Calculated properties

At the r²SCAN level, La3RhPd2Ga3 (P-62m) shows a volume of the conventional unit cell (9 atoms) of 192.9 Å³.
At the r²SCAN level, Fe3Co4Al (P4/mmm) shows a volume of the conventional unit cell of 91.52 Å³ and a number of formula units Z of 1.
According to SevenNet-0 (machine-learned potential), MgTiO3 (P4mm) has a volume of the conventional unit cell of 64.92 Å³, a number of atoms in the cell of 5 and a volume per atom of 12.98 Å³.
According to SevenNet-0 (machine-learned potential), Ba2PdH4 (I4/mmm) has a volume of the conventional unit cell (14 atoms) of 264.3 Å³.